Calculated properties

r²SCAN run on CaMgZn (P21/c) finished: ħω_p (intraband, unscreened) = 3.98 eV, smallest principal Drude plasma energy ħω_p = 3.26 eV, lowest plasmon energy ħω_pl = 10.64 eV, LSPR quality factor −ε′/ε″ (λ = 633 nm) = 1.7, solar-weighted absorptance of an optically thick sample = 23 %, luminous transmittance of a 10 nm thick film = 39 %
r2SCAN+U and HSE06 run on olivine-type CaGeMnO4 finished: wavenumber ν̃ of the most intense IR line = 338 cm-1, integrated intensity of the strongest infrared absorption band = 572 km/mol, combined IR intensity of all vibrational modes = 3810 km/mol, highest polar longitudinal optical phonon frequency = 814 cm-1
r2SCAN+D3(BJ) run on Cd6S5Te (Cm) finished: lowest q = 0 optical phonon frequency ν_opt (minus sign if imaginary) = 29.92 cm-1
PBEsol, from the optical spectrum run on CrB-type ScSi, wavelength: 250, thickness: 10 finished: free-carrier plasma frequency ωp = 3.94 eV
r2SCAN+rVV10 run on PY2 (R-3m) finished: ħω_p (intraband, unscreened) = 3.12 eV, smallest principal Drude plasma energy ħω_p = 1.85 eV, lowest plasmon energy ħω_pl = 14.59 eV, LSPR quality factor −ε′/ε″ (λ = 633 nm) = 0.05, solar-weighted absorptance of an optically thick sample = 56 %, luminous transmittance of a 10 nm thick film = 57 %
r2SCAN+rVV10 shifted to the HSE06 gap run on Cl4F2Rb2Re (C2/m) finished: absorption threshold for vertical transitions at α = 1 μm⁻¹ = 3.05 eV, calculated absorption edge offset above Eg = 0.11 eV, absorption threshold for vertical transitions at α = 10 μm⁻¹ = 3.50 eV, absorption coefficient at 589 nm from direct transitions = 0.00 per μm, theoretical maximum power conversion efficiency of a 0.5 μm thick solar cell from direct absorption = 2.2 %
HSEsol run on AlBa2S5Sb (Pnma) finished: E_f = -1.58 eV/atom
SevenNet-l3i5 (machine-learned potential) run on ordered MgS0.25Te0.75 (Pmn21), Sb on the S site, site fraction 1/4 finished: substitutional energy = 2.43 eV
r²SCAN run on AsCaNi2Si (I4mm) finished: bulk resistivity times mean free path along the axis where the product is largest = 12.4 ×10⁻¹⁶ Ω m²
r²SCAN run on AlCaSc (P63/mmc) finished: spectral position of the reflectivity minimum = 440 nm, minimum reflectance of the dip = 38 %
r²SCAN run on Ca2Mg3Au2Ga (Cm) finished: width of the photon-energy range with hyperbolic dispersion = 0.00 eV, average interband ε₂ between 800 and 2500 nm = 40
r2SCAN with HSE06 band edges run on InAs(001) with an Er overlayer (remark: this method failed a lab check: a barrier's change between two contacts on one III–V crystal; this method failed a lab check: a barrier's change between two nitrides or other such compounds on Si or Ge; 4f levels left out) finished: electron barrier height = -0.734 eV, hole barrier height = 0.983 eV
r²SCAN run on Pd12PtZn3 (P4/mmm) finished: average interband ε₂ between 800 and 2500 nm = 51
HSE12s run on Ba2P (Pnnm) finished: lowest q = 0 optical phonon frequency ν_opt (minus sign if imaginary) = 19.93 cm-1
r2SCAN+SOC run on LiTlHPO3 (C2), holes finished: S (900 K, doping 1e+18 cm⁻³) = 823 μV/K, S (900 K, doping 1e+19 cm⁻³) = 624 μV/K, S (900 K, doping 1e+20 cm⁻³) = 426 μV/K, S (900 K, doping 1e+21 cm⁻³) = 226 μV/K
r2SCAN+rVV10 run on CdPS4Tl (P21/m) finished: distance to the convex hull = 17 meV/atom, cohesive energy = 3.30 eV/atom, mass density = 4.83 g/cm³, heat of formation with spin-orbit effects included = -0.487 eV/atom
r2SCAN+U run on CrO4V (P21) finished: elastic stiffness C44 = 98.2 GPa, elastic stiffness C55 = 111 GPa, elastic stiffness C66 = 133 GPa, elastic stiffness C15 = 52.3 GPa, elastic stiffness C25 = -18.1 GPa, elastic stiffness C35 = 47.1 GPa
GW (G0W0 from r2SCAN) run on N4Sr3W (Pmn21) finished: calculated VBM–CBM gap = 3.28 eV
r²SCAN run on Mo2NiRh9 (P-1) finished: Mo 4d PDOS per atom integrated over occupied states = 5.0, molybdenum 4d band centre (filled states only, Fermi level at zero) = -3.28 eV, Ni 3d PDOS per atom integrated over occupied states = 8.8, nickel 3d band centre (filled states only, Fermi level at zero) = -1.94 eV, Rh 4d PDOS per atom integrated over occupied states = 8.2, rhodium 4d band centre (filled states only, Fermi level at zero) = -3.14 eV
HSE06 run on CuLi2NiO4 (C2/c) finished: highest Ni on-site moment magnitude within atom-centered spheres = 0.91 μ_B
r2SCAN+rVV10 with HSE06 band edges run on Ga2TeS2 (Cc), S vacancy, site 4a at 0.19 0.09 0.61, in the growth that favours it most finished: formation energy (charge +2, Fermi level at VBM) = 0.46 eV, formation energy (charge +1, Fermi level at VBM) = 1.06 eV, formation energy (charge 0, Fermi level at VBM) = 0.94 eV, formation energy (charge -1, Fermi level at VBM) = 2.83 eV, formation energy (charge -2, Fermi level at VBM) = 4.76 eV
HSE06+SOC run on Hg0.4375Zn0.1875Cd0.375S/Ge heterostructure, coherently strained to (110)-oriented Ge finished: VBO (Hg0.4375Zn0.1875Cd0.375S − Ge) = -1.427 eV, calculated band gap Eg of Hg0.4375Zn0.1875Cd0.375S = 1.393 eV, calculated band gap Eg of Ge = 0.716 eV
GGA-PBEsol run on AgAu4Pd4 (I4/mmm), (100) face, 4.2 Å thin film finished: E_vac − EF = 5.25 eV
r²SCAN run on Pb6CdTeO10 (C2221) finished: calculated minimum vertical gap between the valence and conduction bands = 2.68 eV, calculated Eg (with SOC) = 2.44 eV